formula, symmetry, case, functional, remark, result, lab value
"a-HfO2-Al2O3-Sc2O3-SiO2 (18.4 mol% Al2O3, 15.2 mol% SiO2 and 8.2 mol% Sc2O3, balance HfO2)", -, -, r2SCAN with HSE06's shift, a learned potential made the glass, computed Tauc bandgap E_g 5.782 eV; optical constant n at 633 nm 1.908, -
BiSbTe2S, R3m, -, optB86b-vdW, -, mass density 6.68 g cm⁻³; formation energy ΔE_cp relative to the most competing phases 3 meV atom⁻¹, -
La3BS6, Cmc2_1, temp. 600 K, DFT-r2SCAN, -, lattice thermal conductivity κ_L of an individual 100 nm crystallite along the a axis 0.94 W/(m K); lattice thermal conductivity κ_L of an individual 100 nm crystallite along the b axis 0.82 W/(m K); lattice thermal conductivity along the c axis within a single 100 nm grain 1.1 W/(m K), -
V-Rh-Pt compound V2Rh5Pt, Amm2, -, DFT-r2SCAN, -, intraband plasma frequency 4.35 eV; Fermi velocity v_F (rms) 4.17 ×10⁵ m/s; ρ·λ 11.8 ×10⁻¹⁶ Ω m²; minimum plasma energy ħω_p 4.24 eV; largest intraband plasma frequency 4.43 eV; resistivity–mean free path product along the best axis 11.3 ×10⁻¹⁶ Ω m², -
Sc-Ni-Rh-In compound Sc4Ni2RhIn, R-3m, -, DFT-r2SCAN, -, indium electric field gradient (V_zz) -3.10 ×10²¹ V/m²; quadrupole asymmetry parameter for indium 0.00; magnitude of e²qQ/h at the In site 57.9 MHz; highest In NQR frequency 9.65 MHz, -
CuGaAlO4 (copper gallium aluminum oxide), P4_122, temp. 600 K, DFT-r2SCAN, -, ω at 50% κ_ph accumulation (100 nm grains) 90 cm^-1; ω at 90% κ_ph accumulation (100 nm grains) 190 cm^-1, -
Ca-Ag-Zn-Sn compound Ca2AgZn3Sn4, P-4m2, -, DFT-r2SCAN, -, occupation n_4d per Ag atom 9.8; occupied Ag 4d band center relative to the Fermi level -5.22 eV; occupation n_3d per Zn atom 10; occupied Zn 3d band center relative to the Fermi level -7.82 eV; occupation n_5s per Sn atom 1.7; occupied Sn 5s band center relative to the Fermi level -7.53 eV, -
BaCu2GeS3Se, P1, (100) plane strained biaxially by +1%, DFT-PBEsol, -, minimum optical phonon frequency ω_min at the Γ point (imaginary modes negative) 33.55 cm^-1, -
GaAlSbAs, R3m, holes, r2SCAN+SOC, "The undoped crystal's own electrons and holes change the coefficient by 10 μV/K or more up to 10¹⁹ per cm³ at 300 K, up to 10¹⁹ at 600 K and up to 10²⁰ at 900 K, and the second set's often at heavier doping and lower temperature too. Those values, of which some even have their sign reversed, hang on the gap, and on giving electrons and holes the same relaxation time. r2SCAN usually makes a gap too narrow. HSE06 gives these bands a gap of 0.04 eV", peak thermoelectric power factor per relaxation time at room temperature 3.9 ×10¹⁰ W/(m K² s); peak thermoelectric power factor per relaxation time at 600 K 14 ×10¹⁰ W/(m K² s); peak thermoelectric power factor per relaxation time at 900 K 28 ×10¹⁰ W/(m K² s), -
Co2AuS4 (cobalt gold sulfide), I4_1/amd, -, DFT-r2SCAN, -, a-axis lattice constant 6.834 angstrom; lattice parameter c 9.665 angstrom, -
Sr2ScNbO6 (strontium scandium niobium oxide), R-3, at the lattice parameters of Sr2ScBiO6, N12, -, computed smallest valence-to-conduction band gap at the same k-point 2.957 eV, -
HfTi2Mo, Immm, -, MACE-MPA-0 (machine-learned potential), -, minimum optical phonon frequency ω_min at the Γ point (imaginary modes negative) 104.3 cm^-1, -
C14H9Cl2NO, P2_1, -, r2SCAN+SOC, -, valence-band spin splitting 0.00 meV; spin splitting Δ_CB 0.00 meV, -
Fe4GaGe3 (iron gallium germanide), R3, -, TM, -, density of states N(E) averaged over approximately E_F ± 0.2 eV 0.696 states/eV per atom; spin polarisation in the vicinity of the Fermi level -73.91 %; highest spin moment of any atom 1.470 Bohr magnetons, -
In-Sn-Bi compound In4SnBi, Pmmn, 119Sn Mössbauer spectrum, DFT-r2SCAN, -, chemical isomer shift of tin relative to SnO2 or CaSnO3 2.63 mm/s; ΔE_Q(Sn) -0.28 mm/s; tin electric field gradient (V_zz) 3.27 ×10²¹ V/m²; quadrupole asymmetry parameter for tin 0.53, -
magnesium orthogermanate, Cmc2_1, -, rigid-ion Morse (force field), -, modulus of rigidity (Hill average) 55.71 GPa; Hill-averaged Young's modulus 151.0 GPa; Hill-averaged Poisson ratio 0.356; longitudinal sound velocity v_l (polycrystalline) 7.380 km s⁻¹; polycrystalline transverse sound velocity 3.494 km s⁻¹; elastic-constant Debye temperature T_D 550.1 K, "Mg2GeO4 (olivine structure, Pnma): longitudinal speed of sound = 7.4 km/s (polycrystal, bulk density 3.97 g/cm3), transverse speed of sound = 4.4 km/s (polycrystal, bulk density 4.028 g/cm3); Mg2GeO4 (spinel, Fd-3m): shear modulus = 110 GPa (single crystal, 298 K)"